Calculated properties

intermetallic FeNiCu2 (P4mm, tetragonal)
functional: PET-OMat-S (machine-learned potential)
cell volume V (4 atoms): 46.03 Å³

Pu2O2S (P-3m1)
functional: optPBE-vdW
cell volume V (5 atoms): 87.19 Å³

BiSiAsO6 (P312, trigonal)
functional: r²SCAN
cell volume V: 101.2 Å³
number of formula units Z: 1
volume per atom: 11.25 Å³

tungsten osmium boride WOsB (C2/m, monoclinic)
functional: r²SCAN
cell volume V: 141.0 Å³
number of atoms in the cell: 12
volume per atom: 11.75 Å³

Sb8TeSe2 (C2/m, monoclinic)
functional: rev-vdW-DF2
cell volume V: 661.5 Å³
number of atoms in the cell: 22

strontium vanadium oxide Sr8V6O19 (C2, monoclinic)
functional: r²SCAN+U
cell volume V (66 atoms): 845.5 Å³
volume per atom: 12.81 Å³

ScInN2 (Cmmm)
functional: PBEsol
cell volume V: 381.0 Å³
number of atoms in the cell: 32

wurtz-stannite Cu2CdSiS4
functional: optB86b-vdW
cell volume V: 307.0 Å³
number of formula units Z: 2
volume per atom: 19.19 Å³